DFT results

SnWO4 in Cc | DD-r2SCANH with spin-orbit coupling | calculated band-gap energy: 2.2 eV [experiment: SnWO4 (β, P213): band gap 2.7 eV (approximate)]
Sc$_{7}$As$_{9}$ in Fm-3m, No. 225 | r2SCAN | cell volume per atom: 21 Å^3/atom
1T-TiTe$_{2}$, atomically thin sheet, layer number N = 1 | r2SCAN+D3(BJ) | cleavage energy E$_{cl}$: 0.4 J/m2
LiCl·6H$_{2}$O in C2, No. 5 | r2SCAN+D3, harmonic | minimum optical phonon frequency at q = 0 (r2SCAN, imaginary given as negative): 55 cm-1 | r2SCAN frequency of the highest-lying Γ phonon before the LO-TO correction: 3555 cm-1 | r2SCAN frequency of the softest cell-doubling mode (imaginary shown as negative): 28 cm-1 | r2SCAN imaginary soft-mode frequency (most negative value, 0 if none): 0 cm-1 | ω$_{max}$ (r2SCAN): 3612 cm-1 | centre of gravity of the r²SCAN vibrational density of states: 1163 cm-1
K$_{2}$Zn$_{2}$TeS$_{4}$ in C2/m, No. 12 | r2SCAN+rVV10 | cell volume per atom: 26 Å^3/atom
GaRh$_{3}$Se$_{5}$ in Pmn2$_{1}$, No. 31 | r2SCAN+rVV10 | ρ$_{calc}$: 7.72 g/cm3 | energy relative to the most stable decomposition products: 13 meV/atom | atomization energy per atom: 4.34 eV/atom
ordered AgAl$_{0.5}$In$_{0.5}$Te$_{2}$ in I-4, No. 82 | PET-OMAD-S (machine-learned potential) | modulus of rigidity (Hill average): 16.02 GPa | aggregate Young's modulus Y (VRH): 42.88 GPa | largest normal-mode wavenumber at the simulation cell's Brillouin-zone center: 295.6 cm-1 | E$_{mix}$ (ref. AgInTe$_{2}$ and AgAlTe$_{2}$, both I-42d): 0.068 meV/atom | Poisson's ratio (Voigt–Reuss–Hill average): 0.338 | longitudinal acoustic velocity (polycrystalline average): 3.389 km s⁻¹
ordered FeSe$_{1.5}$S$_{0.5}$ in Pm, No. 6 | r2SCAN | ρ$_{calc}$: 6.70 g/cm3 | atomization energy per atom: 3.64 eV/atom
PtNi2 in P-3m1, (10-11) surface, 8.5 Å film | SevenNet-l3i5 (machine-learned potential) | surface energy σ: 2.1 J/m2
LiPb2GdS4 in I4/mmm | r2SCAN | ρ$_{calc}$: 6.01 g/cm3 | energy relative to the most stable decomposition products: 51 meV/atom | atomization energy per atom: 4.20 eV/atom
Zr$_{3}$N$_{3}$TeF in Cmcm, No. 63 | r2SCAN+rVV10 | net magnetic moment μ: 0.0 μB per atom
fluorite-type LuH$_{2}$ | PET-OMAD-S (machine-learned potential) | bulk modulus: 109 GPa
Y$_{7}$Te$_{8}$Br$_{5}$ in Cm, No. 8 | r2SCAN+rVV10 | formation enthalpy: -1.8 eV/atom
K2Zn(CO3)2 in P-4 | HSE06 | calculated direct band gap: 5.45 eV
1T-Lu2CCl2 in P-3m1 | r2SCAN+rVV10 | E$_{exf}$: 14.8 meV/Å²
Sb$_{2}$O$_{3}$ in Cmc2$_{1}$, No. 36 | r2SCAN+rVV10 | ρ$_{calc}$: 5.63 g/cm3 | energy relative to the most stable decomposition products: 20 meV/atom | atomization energy per atom: 4.26 eV/atom [experiment: Sb2O3 (phase not stated): density 5.76 g/cm³, cohesive energy 4.14 eV per atom (heats of formation)]
Na$_{2}$OsSbO$_{6}$ in C2/m, No. 12 | r2SCAN | ρ$_{calc}$: 6.71 g/cm3 | energy relative to the most stable decomposition products: 85 meV/atom | atomization energy per atom: 4.52 eV/atom
PdAu in R-3m, No. 166, (10-10) plane strained biaxially by +0.75% | PBEsol | calculated band-gap energy: 0.0 eV
LaZrBi in I4/mmm, No. 139 | PBEsol (remark: the magnetic order is undecided) | highest magnetic moment on any atom: 0.09 Bohr magnetons | saturation magnetic polarisation J$_{s}$: 0.04 T | absolute spin polarisation at the Fermi level: 28 % | ferromagnetic stabilization energy relative to the lowest competing magnetic order: 3 meV per magnetic atom
BaRu$_{2}$O$_{5}$F$_{2}$ in C2, No. 5 | r2SCAN | maximal altermagnetic spin-splitting energy: 0.32 eV | mean altermagnetic band splitting: 0.080 eV | energy gain of the most stable altermagnetic configuration over the lowest non-altermagnetic one: -0.2 meV per magnetic atom
TiAgIr2 in P4/mmm, on the lattice of TiAgAl2 | PBEsol | bulk resistivity at room temperature: 47 μΩ-cm
RbLa$_{2}$CuS$_{6}$ in C2/m, No. 12 | r2SCAN+rVV10 | formation enthalpy: -1.6 eV/atom
AgSn in P-3m1, No. 164, same cell size and shape as AgAl | LDA | lowest zone-center optical phonon frequency (negative if imaginary): 52.47 cm-1
GdAlSi in I4$_{1}$md, No. 109 | PBE | ρ$_{calc}$: 5.66 g/cm3 | energy relative to the most stable decomposition products: -16 meV/atom | atomization energy per atom: 4.52 eV/atom | electronic DOS g(E$_{F}$): 0.17 per eV per atom